Computed values

Crystal & Symmetry & Theory & Result \\
\hline
tungsten nitride W$_{2}$N & P6$_{3}$/mmc & LDA & unit cell volume 70.85 Å³; number of formula units Z 2 \\
rubidium cadmium oxide Rb$_{2}$CdO$_{2}$ & Ibam & AM05 & unit cell volume 431.3 Å³; number of atoms in the cell 20 \\
Ba$_{2}$Rh intermetallic & P$\bar{3}$m1 & PBEsol & unit cell volume 354.2 Å³; number of formula units Z 3; volume per atom 39.35 Å³ \\
Bi6Cd3Te2Cl8 & C2/m & r2SCAN+rVV10 & unit cell volume (38 atoms) 1144 Å³ \\
Sr6V3MnO14 & Amm2 & PBE+U & unit cell volume 629.8 Å³; number of atoms in the cell 48; volume per atom 13.12 Å³ \\
ScNb13N & P4/mmm & r2SCAN & unit cell volume (Z = 1) 260.2 Å³; volume per atom 17.35 Å³ \\
TiSi3O8 & C2/m & PBE & unit cell volume 208.3 Å³; number of formula units Z 2 \\
KCaBi intermetallic & P4/nmm & optB86b-vdW & unit cell volume (Z = 2) 237.9 Å³ \\
ceria (CeO$_{2}$) & - & AM05 & unit cell volume (Z = 4) 157.8 Å³ \\
sodium thallium rhenium chloride Na$_{2}$TlReCl$_{8}$ & P2/m & r2SCAN+rVV10 & unit cell volume 307.9 Å³; number of atoms in the cell 12 \\
SnOS & P2$_{1}$3 & MACE-MPA-0 (machine-learned potential) & unit cell volume 191.6 Å³; number of atoms in the cell 12 \\
D03 TaW$_{3}$ & - & r2SCAN & unit cell volume 260.3 Å³; number of atoms in the cell 16 \\
YCuSn intermetallic & P6$_{3}$mc & r2SCAN & unit cell volume (6 atoms) 129.0 Å³; volume per atom 21.50 Å³ \\
scandium selenide Sc$_{2}$Se$_{3}$ & Immm & LDA & unit cell volume (Z = 2) 227.2 Å³ \\
iron nickel telluride FeNi$_{2}$Te$_{3}$ & R$\bar{3}$c & r2SCAN & unit cell volume (hexagonal axes, 36 atoms) 687.9 Å³ \\
SrYMg$_{4}$ intermetallic & P6$_{3}$mc & PET-OMat-S (machine-learned potential) & unit cell volume (12 atoms) 338.6 Å³ \\